DFT results

crystal, symmetry, system, measured, method, remark, result
Rb3TiF7, "P4/mbm, no. 127", -, -, r2SCAN shifted to the HSE06 gap, -, refractive index at 589 nm (across c) 1.50; refractive index at 589 nm (along c) 1.51
K3NaIn2Br6, "C2/m, no. 12", -, -, r2SCAN+rVV10, -, electron density of states mass 0.63 m_e; effective density of conduction states at 300 K 1.3e+19 per cm³; distance to the next conduction band 1.05 eV; hole mass 4.4 m_e; hole density of states mass 8.1 m_e; effective density of valence states at 300 K 5.8e+20 per cm³
NaCl(210) slab, -, "top layer NaCl, then NaCl, from the bulk band edges", NaCl (Fm-3m): surface ionisation energy 9 eV, r²SCAN, -, surface ionization energy 7.03 eV
Y4CoTe, Pnma, -, -, r²SCAN, -, net magnetic moment 0.00 μB per atom
WPd9Cu2, "P4/mmm, no. 123", -, -, r²SCAN, -, interband ε2 (3 eV) 16; interband ε2 (5 eV) 5.6
CaPtAl(10-10) slab, "P-62m, no. 189", 5.9 Å film, -, GGA-PBEsol, doubtful, work function 2.89 eV
cubic Fe(111) deposited on InSe(0001) [P63/mmc], -, -, -, r2SCAN+rVV10 with HSE06 band edges, this method failed a lab check: a barrier's change between two metals on one substrate, electron barrier 0.118 eV; hole barrier 1.00 eV
RbZrP2Se7, "C2, no. 5", -, -, r2SCAN+rVV10, -, formation energy -0.69 eV per atom
In2TeS2(110) slab, "I41md, no. 109", "top layer In, then half a plane of S and Te", -, r2SCAN+rVV10, -, surface energy 0.60 J/m²
ZnSn2O5, Cmcm, -, -, r²SCAN, -, mean electron effective mass 0.26 electron masses
C15 ScAl2, Fd-3m, on the lattice of UAl2, -, HSE, -, density of states within about 0.2 eV of the Fermi level 0.488 states/eV per atom
SrScIrO6, "P312, no. 149", at 600 K, -, r²SCAN, "metallic, and in good metals electrons carry most of the heat; the lattice part leaves out scattering by electrons, so may be too high", lattice thermal conductivity within one 100 nm grain (a) 1.6 W/(m K); lattice thermal conductivity within one 100 nm grain (b) 1.6 W/(m K); lattice thermal conductivity within one 100 nm grain (c) 1.1 W/(m K)
TiFeRuSi, F-43m, B on Si's site, -, DD-RSH-CAM, -, transition level above valence band (0/-1) 0.00 eV; transition level below conduction band (0/-1) 1.25 eV
LaY2ScO6, "Cm, no. 8", -, -, vdW-DF-C09, -, theoretical smallest direct gap 3.688 eV
ScTi2Co2, "P4/mbm, no. 127", -, -, r²SCAN, -, permittivity at 633 nm (ε1) 5.7; permittivity at 633 nm (ε2) 23
tetragonal SrZrO3, -, electrons as charge carriers, -, HSE06 with spin–orbit coupling, -, Seebeck coefficient at 900 K (doping 1e+18 per cm³) -700 μV/K; Seebeck coefficient at 900 K (doping 1e+19 per cm³) -502 μV/K; Seebeck coefficient at 900 K (doping 1e+20 per cm³) -307 μV/K; Seebeck coefficient at 900 K (doping 1e+21 per cm³) -134 μV/K
LaCuSb, P-6m2, on the lattice of LaPtSb, -, GGA-PBEsol, -, lowest optical phonon at the zone centre (negative if imaginary) 52.62 cm⁻¹
Ir5Zn, P4/mmm, -, -, r²SCAN, -, unscreened plasma energy of free electrons 7.16 eV; least unscreened plasma energy over polarisations 5.47 eV; plasmonic quality −ε1/ε2 at 633 nm 0.36; sunlight absorbed by an opaque piece 25 %; daylight through a 10 nm film 11 %; width of hyperbolic range 0.00 eV
YSc4Ag5, P4/mmm, -, -, r²SCAN, -, bulk modulus 85 GPa
BaSiF6, "R-3m, no. 166", -, -, r²SCAN, -, hole self-trapping energy 1.35 eV; depth of the self-trapped hole's level 3.72 eV
alpha-CdSO4, "Pmn21, no. 31", -, -, PET-OMAD-S (machine-learned potential), -, lowest optical phonon at the zone centre (negative if imaginary) 63.92 cm⁻¹
hexagonal La2O3, -, pair made of a missing oxygen atom and hafnium substituting for lanthanum, -, HSE, -, transition level above valence band (+3/+2) 4.08 eV; transition level below conduction band (+3/+2) 1.23 eV; transition level above valence band (+2/+1) 4.19 eV; transition level below conduction band (+2/+1) 1.11 eV
Cd3Hg2Se2Te3, Cm, -, -, GGA-PBEsol, without LO-TO splitting, highest zone-center phonon frequency 180 cm⁻¹
CaPdGa, "P-62m, no. 189", -, -, r²SCAN, -, wavelength (dip in reflectance) 410 nm; reflectance (dip in reflectance) 38 %